First-principles data

DFT (r2SCAN) gives CuPdSbSe3 (P212121, #19) a principal component of the electric field gradient at the copper site of 2.22 ×10²¹ V/m², an electric field gradient asymmetry η at the copper nucleus of 0.59, a magnitude of the Cu quadrupole coupling constant of 11.8 MHz, a frequency of the uppermost Cu NQR line of 6.23 MHz, a principal component of the electric field gradient at the antimony site of -20.1 ×10²¹ V/m² and an electric field gradient asymmetry η at the antimony nucleus of 0.38.

DFT (r2SCAN) predicts that MgPt4Cu3 (Pmma, #51) has a principal component of the electric field gradient at the magnesium site of -0.33 ×10²¹ V/m², an electric field gradient asymmetry η at the magnesium nucleus of 0.33, a magnitude of the Mg quadrupole coupling constant of 1.60 MHz and a frequency of the uppermost Mg NQR line of 0.471 MHz.

r2SCAN+U gives Ra2ScUO6 (Fm-3m, #225) a principal component of the electric field gradient at the radium site of 0.00 ×10²¹ V/m², a principal component of the electric field gradient at the scandium site of 0.00 ×10²¹ V/m², a principal component of the electric field gradient at the uranium site of 0.00 ×10²¹ V/m², a principal component of the electric field gradient at the oxygen site of 0.035 ×10²¹ V/m², an electric field gradient asymmetry η at the oxygen nucleus of 0.00 and a magnitude of the O quadrupole coupling constant of 0.021 MHz.

r2SCAN+rVV10 gives SrCa2InN (P4/mmm) a principal component of the electric field gradient at the strontium site of -14.5 ×10²¹ V/m², an electric field gradient asymmetry η at the strontium nucleus of 0.24, a magnitude of the Sr quadrupole coupling constant of 107 MHz, a frequency of the uppermost Sr NQR line of 17.8 MHz, a principal component of the electric field gradient at the calcium site of -9.43 ×10²¹ V/m² and an electric field gradient asymmetry η at the calcium nucleus of 0.07.

DFT (r2SCAN) gives Ba4Ga4Al (P42/n, #86) a principal component of the electric field gradient at the barium site of 13.1 ×10²¹ V/m², an electric field gradient asymmetry η at the barium nucleus of 0.81, a magnitude of the Ba quadrupole coupling constant of 75.0 MHz, a frequency of the uppermost Ba NQR line of 41.4 MHz, a principal component of the electric field gradient at the gallium site of -3.94 ×10²¹ V/m² and a magnitude of the Ga quadrupole coupling constant of 16.3 MHz.

DFT (r2SCAN) predicts that Y12Cu6In (Im-3, #204) has a principal component of the electric field gradient at the indium site of 0.00 ×10²¹ V/m².

r2SCAN+rVV10 gives C11H8HgI3N3O (C2/m, #12) a principal component of the electric field gradient at the oxygen site of -15.5 ×10²¹ V/m², a magnitude of the O quadrupole coupling constant of 9.60 MHz and a frequency of the uppermost O NQR line of 2.87 MHz.

DFT (r2SCAN) predicts that Ca3Y2Pt4 (P21/c, #14) has a principal component of the electric field gradient at the yttrium site of 3.12 ×10²¹ V/m² and an electric field gradient asymmetry η at the yttrium nucleus of 0.22.

DFT (r2SCAN) predicts that V2CSb (R-3m, #166) has a principal component of the electric field gradient at the vanadium site of 0.30 ×10²¹ V/m², an electric field gradient asymmetry η at the vanadium nucleus of 0.00, a magnitude of the V quadrupole coupling constant of 0.375 MHz, a frequency of the uppermost V NQR line of 0.080 MHz, a principal component of the electric field gradient at the carbon site of 0.19 ×10²¹ V/m² and an electric field gradient asymmetry η at the carbon nucleus of 0.00.

r2SCAN+rVV10 predicts that Cs2NaHoCl6 (Fm-3m) has a principal component of the electric field gradient at the cesium site of 0.00 ×10²¹ V/m², a principal component of the electric field gradient at the sodium site of 0.00 ×10²¹ V/m², a principal component of the electric field gradient at the holmium site of 0.00 ×10²¹ V/m², a principal component of the electric field gradient at the chlorine site of 3.24 ×10²¹ V/m², an electric field gradient asymmetry η at the chlorine nucleus of 0.00 and a magnitude of the Cl quadrupole coupling constant of 6.39 MHz.

r2SCAN+rVV10 predicts that TlBaZnBr5 (C2/c, #15) has a principal component of the electric field gradient at the zinc site of 0.78 ×10²¹ V/m², an electric field gradient asymmetry η at the zinc nucleus of 0.88, a magnitude of the Zn quadrupole coupling constant of 2.30 MHz and a frequency of the uppermost Zn NQR line of 0.619 MHz.

DFT (r2SCAN) gives ZnTaNbO6 (P-31c, #163) a principal component of the electric field gradient at the oxygen site of 3.45 ×10²¹ V/m², an electric field gradient asymmetry η at the oxygen nucleus of 0.25, a magnitude of the O quadrupole coupling constant of 2.13 MHz and a frequency of the uppermost O NQR line of 0.632 MHz.

DFT (r2SCAN) gives SrCuAlSi2 (I-4m2, #119) a principal component of the electric field gradient at the strontium site of 1.79 ×10²¹ V/m², an electric field gradient asymmetry η at the strontium nucleus of 0.00, a magnitude of the Sr quadrupole coupling constant of 13.2 MHz, a frequency of the uppermost Sr NQR line of 2.20 MHz, a principal component of the electric field gradient at the copper site of -1.89 ×10²¹ V/m² and an electric field gradient asymmetry η at the copper nucleus of 0.00.

r2SCAN+rVV10 predicts that YB (Cmcm, #63) has a principal component of the electric field gradient at the yttrium site of 8.60 ×10²¹ V/m², an electric field gradient asymmetry η at the yttrium nucleus of 0.34, a principal component of the electric field gradient at the boron site of -1.06 ×10²¹ V/m², an electric field gradient asymmetry η at the boron nucleus of 0.07, a magnitude of the B quadrupole coupling constant of 1.04 MHz and a frequency of the uppermost B NQR line of 0.523 MHz.

DFT (r2SCAN) gives MgZn2-type LuRe2 a principal component of the electric field gradient at the lutetium site of 0.83 ×10²¹ V/m², an electric field gradient asymmetry η at the lutetium nucleus of 0.00, a magnitude of the Lu quadrupole coupling constant of 69.7 MHz and a frequency of the uppermost Lu NQR line of 14.9 MHz.

DFT (r2SCAN) gives MnFeAl2 (I4/mmm, #139) a principal component of the electric field gradient at the manganese site of 5.26 ×10²¹ V/m², an electric field gradient asymmetry η at the manganese nucleus of 0.00, a magnitude of the Mn quadrupole coupling constant of 41.9 MHz, a frequency of the uppermost Mn NQR line of 12.6 MHz, a principal component of the electric field gradient at the iron site of 2.18 ×10²¹ V/m² and an electric field gradient asymmetry η at the iron nucleus of 0.00.